Computed values

[r²SCAN] CeRhIrGe₂ [P4/nmm]: Ce 5d electron count per atom (filled states) = 2.2, band center ε_5d − EF of occupied Ce states = -2.78 eV, Ce 4f electron count per atom (filled states) = 1.1, band center ε_4f − EF of occupied Ce states = -0.43 eV, Rh 4d electron count per atom (filled states) = 8.3, band center ε_4d − EF of occupied Rh states = -2.84 eV
[r2SCAN+U+rVV10] Pb₂MnSnBr₈ [P2/m]: Pb 6s electron count per atom (filled states) = 2.0, occupied Pb 6s band center relative to the valence band maximum = -7.07 eV, Pb 6p electron count per atom (filled states) = 1.4, Mn 3d electron count per atom (filled states) = 5.2, occupied Mn 3d band center relative to the valence band maximum = -3.85 eV, Sn 5s electron count per atom (filled states) = 2.0
[r2SCAN+U] Mg₂MnF₆ [P3̄1m]: Mn 3d electron count per atom (filled states) = 5.1, occupied Mn 3d band center relative to the valence band maximum = -1.31 eV, F 2p electron count per atom (filled states) = 5.8, occupied F 2p band center relative to the valence band maximum = -3.92 eV
[r2SCAN+rVV10] K8NbPbAs5 [C2/c]: K 3p electron count per atom (filled states) = 6.0, occupied K 3p band center relative to the valence band maximum = -14.53 eV, Nb 4d electron count per atom (filled states) = 4.1, Pb 6s electron count per atom (filled states) = 1.7, occupied Pb 6s band center relative to the valence band maximum = -7.99 eV, Pb 6p electron count per atom (filled states) = 2.5
[r²SCAN] CaCu₂F₈ [I422]: Cu 3d electron count per atom (filled states) = 8.8, occupied Cu 3d band center relative to the valence band maximum = -2.08 eV, F 2p electron count per atom (filled states) = 5.6, occupied F 2p band center relative to the valence band maximum = -2.09 eV
[r²SCAN] La₁₂Fe₆Sn [Im3̄]: La 5d electron count per atom (filled states) = 2.3, band center ε_5d − EF of occupied La states = -1.43 eV, La 4f electron count per atom (filled states) = 0.1, band center ε_4f − EF of occupied La states = -1.12 eV, Fe 3d electron count per atom (filled states) = 6.8, band center ε_3d − EF of occupied Fe states = -2.22 eV
[r²SCAN] Y2Ni7Zn3 [P2/m]: Y 4d electron count per atom (filled states) = 2.3, band center ε_4d − EF of occupied Y states = -2.76 eV, Ni 3d electron count per atom (filled states) = 8.9, band center ε_3d − EF of occupied Ni states = -1.82 eV, Zn 3d electron count per atom (filled states) = 9.9, band center ε_3d − EF of occupied Zn states = -7.46 eV
[r²SCAN] Na₃In(PO₄)₂ [P2₁/c]: In 5s electron count per atom (filled states) = 0.5, occupied In 5s band center relative to the valence band maximum = -6.19 eV, In 5p electron count per atom (filled states) = 0.8, occupied In 5p band center relative to the valence band maximum = -4.67 eV, P 3p electron count per atom (filled states) = 1.1, occupied P 3p band center relative to the valence band maximum = -4.73 eV
[r²SCAN] ZnGe₁₂Si₁₆P₃ [P1]: Zn 3d electron count per atom (filled states) = 9.9, band center ε_3d − EF of occupied Zn states = -7.83 eV, Ge 4s electron count per atom (filled states) = 1.3, band center ε_4s − EF of occupied Ge states = -10.03 eV, Ge 4p electron count per atom (filled states) = 2.7, band center ε_4p − EF of occupied Ge states = -4.50 eV
[r²SCAN] Zr₄NbTe₄ [I4/m]: Te 5p electron count per atom (filled states) = 4.3, band center ε_5p − EF of occupied Te states = -4.09 eV
[r2SCAN+rVV10] RbBrCl6 [C2/m]: Rb 4p electron count per atom (filled states) = 6.0, occupied Rb 4p band center relative to the valence band maximum = -9.02 eV, Br 4p electron count per atom (filled states) = 4.8, occupied Br 4p band center relative to the valence band maximum = -2.49 eV, Cl 3p electron count per atom (filled states) = 5.1, occupied Cl 3p band center relative to the valence band maximum = -2.23 eV
[r²SCAN] Sr₂ZnTe₂F₂ [P4̄m2]: F 2p electron count per atom (filled states) = 5.8, occupied F 2p band center relative to the valence band maximum = -5.64 eV
[r2SCAN+rVV10] Ag₂PtI₅ [Cm]: Ag 4d electron count per atom (filled states) = 9.9, band center ε_4d − EF of occupied Ag states = -3.38 eV, Pt 5d electron count per atom (filled states) = 8.7, band center ε_5d − EF of occupied Pt states = -3.33 eV, I 5p electron count per atom (filled states) = 5.2, band center ε_5p − EF of occupied I states = -2.72 eV
[r2SCAN+rVV10] C₁₁H₁₀ClNO₂S [P1̄]: C 2p electron count per atom (filled states) = 2.7, occupied C 2p band center relative to the valence band maximum = -4.39 eV, H 1s electron count per atom (filled states) = 0.7, occupied H 1s band center relative to the valence band maximum = -5.21 eV, O 2p electron count per atom (filled states) = 4.5, occupied O 2p band center relative to the valence band maximum = -3.50 eV
[r2SCAN+rVV10] GeIrTe₄ [C2/m]: Ge 4s electron count per atom (filled states) = 1.6, band center ε_4s − EF of occupied Ge states = -8.57 eV, Ge 4p electron count per atom (filled states) = 2.5, Ir 5d electron count per atom (filled states) = 8.1, band center ε_5d − EF of occupied Ir states = -3.02 eV, Te 5s electron count per atom (filled states) = 1.8
[r2SCAN+rVV10] CsRb₂PbBr₅ [Immm]: Pb 6p electron count per atom (filled states) = 1.5, Br 4p electron count per atom (filled states) = 5.6, occupied Br 4p band center relative to the valence band maximum = -1.84 eV
[r²SCAN] Sc₂GaAlC [P4/mmm]: Sc 3d electron count per atom (filled states) = 1.8, band center ε_3d − EF of occupied Sc states = -2.43 eV, Ga 4s electron count per atom (filled states) = 1.2, band center ε_4s − EF of occupied Ga states = -6.38 eV, Ga 4p electron count per atom (filled states) = 2.6, band center ε_4p − EF of occupied Ga states = -1.98 eV
[r²SCAN] La3Cu2Au [P-3m1]: Au 5d electron count per atom (filled states) = 9.5, band center ε_5d − EF of occupied Au states = -5.03 eV
[r2SCAN+rVV10] SrInSnH [P3m1]: In 5s electron count per atom (filled states) = 1.1, occupied In 5s band center relative to the valence band maximum = -6.70 eV, In 5p electron count per atom (filled states) = 2.3, occupied In 5p band center relative to the valence band maximum = -3.54 eV, Sn 5s electron count per atom (filled states) = 1.4, occupied Sn 5s band center relative to the valence band maximum = -7.47 eV
[r²SCAN] Zr2Ti4C3As3 [C2/c]: Zr 4d electron count per atom (filled states) = 3.0, Ti 3d electron count per atom (filled states) = 2.8, band center ε_3d − EF of occupied Ti states = -2.50 eV, C 2p electron count per atom (filled states) = 3.4, band center ε_2p − EF of occupied C states = -3.25 eV, As 4s electron count per atom (filled states) = 1.6
[r²SCAN] Mg₃HfRh₄ [P4/mmm]: Hf 5d electron count per atom (filled states) = 2.9, band center ε_5d − EF of occupied Hf states = -2.84 eV, Rh 4d electron count per atom (filled states) = 8.7, band center ε_4d − EF of occupied Rh states = -2.19 eV
[r²SCAN] Ni12PtSb3 [P4/mmm]: Sb 5p electron count per atom (filled states) = 3.6, band center ε_5p − EF of occupied Sb states = -5.41 eV
[r2SCAN+rVV10] Cs2NaTlCl4 [P2/m]: Cs 5p electron count per atom (filled states) = 6.0, occupied Cs 5p band center relative to the valence band maximum = -7.17 eV, Tl 6s electron count per atom (filled states) = 1.9, occupied Tl 6s band center relative to the valence band maximum = -3.01 eV, Tl 6p electron count per atom (filled states) = 0.8, Cl 3p electron count per atom (filled states) = 5.7
[r²SCAN] Yb₃Cu₄Ge₄ [Immm]: Ge 4s electron count per atom (filled states) = 1.3, band center ε_4s − EF of occupied Ge states = -8.71 eV, Ge 4p electron count per atom (filled states) = 3.1, band center ε_4p − EF of occupied Ge states = -2.70 eV